First-principles data

Task: estimate the r²SCAN+U result for MnOF (P41212) (at 600 K).
Answer: median free path (heat carriers) 10 nm, median speed (heat carriers) 3.5 km/s and median lifetime (heat carriers) 2.4 ps

Q: What does r²SCAN+U give for MnV2O5 (Cmcm) (at 600 K)?
A: The median free path (heat carriers) is 21 nm, the median speed (heat carriers) is 3.7 km/s and the median lifetime (heat carriers) is 4.7 ps.

Task: estimate the r2SCAN meta-GGA result for Ca2AuAs (Fm-3m) (at 300 K).
Answer: median free path (heat carriers) 3.2 nm, median speed (heat carriers) 2.0 km/s and median lifetime (heat carriers) 2.0 ps

Q: What does r2SCAN meta-GGA give for NaZnHP2O7 (P-1) (at 300 K)?
A: The median free path (heat carriers) is 11 nm, the median speed (heat carriers) is 2.9 km/s and the median lifetime (heat carriers) is 3.5 ps.